Calculated properties

r2SCAN+U+rVV10 predicts that ZnNi2O3(O2) [Pmmn] has a quadrupole coupling size (Ni) of 14.8 MHz and a highest NQR line (Ni) of 7.55 MHz.
RPA@r2SCAN gives tetragonal CoNiSi2 [P4mm, no. 99] a formation energy of -0.31 eV/atom.
DFT-HSE06 predicts that orthorhombic Mg2OS [Pmmn, no. 59] has a calculated least direct gap of 4.37 eV.
DFT-r2SCAN gives rhombohedral Ga6AlAs7 [R3m, no. 160] a magnetic moment of 0.00 μB/atom.
DFT-r2SCAN gives the (021) surface of orthorhombic Y2Pt4Ga3 [Cmce, no. 64] a work function of 4.42 eV.
DFT-r2SCAN predicts that YNiAl11 [C2/m] has an elastic constant (C46) of -5.7 GPa.
DFT-r2SCAN gives monoclinic MgNiAl3 [P21/m, no. 11] a colour CIELAB (L*) of 84, a colour CIELAB (a*) of 1, a colour CIELAB (b*) of -1 and a colour CIELAB (C*) of 2.
r2SCAN+U predicts that CoB2S4O16 [P21/c] has a nearest neighbours (S–O) of 1.42 Å, a nearest neighbours (B–O) of 1.45 Å and a nearest neighbours (Co–O) of 2.04 Å.
r2SCAN+rVV10 gives rhombohedral Y8GeTe4Se3 [R-3m, no. 166] an interband ε2 (0.5 eV) of 56, an interband ε2 (0.75 eV) of 17, an interband ε2 (1 eV) of 6.3, an interband ε2 (1.25 eV) of 9.3, an interband ε2 (1.5 eV) of 13 and an interband ε2 (2 eV) of 6.1.
DFT-r2SCAN gives orthorhombic HoWC2 [Pnma, no. 62] an interband ε2 (0.5 eV) of 53, an interband ε2 (0.75 eV) of 38, an interband ε2 (1 eV) of 23, an interband ε2 (1.25 eV) of 13, an interband ε2 (1.5 eV) of 12 and an interband ε2 (2 eV) of 19.
DFT-r2SCAN gives tetragonal La2Pd3Ga4Ge [P-4m2, no. 115] a nearest neighbours (Pd–Ga) of 2.47 Å, a nearest neighbours (Ga–Ge) of 2.60 Å and a nearest neighbours (La–Ga) of 3.32 Å.
DFT-r2SCAN gives MgPdF6 [P-31c] (at 600 K) a lattice thermal conductivity (a) of 3.3 W/(m K), a lattice thermal conductivity (b) of 3.3 W/(m K) and a lattice thermal conductivity (c) of 4.7 W/(m K).